First-principles data

With r2SCAN+U, we obtain for Ba8Ca8CrMo7F56 (P1) (anion: F) an energy of hydrolysis to HF of 0.29 eV per H₂O.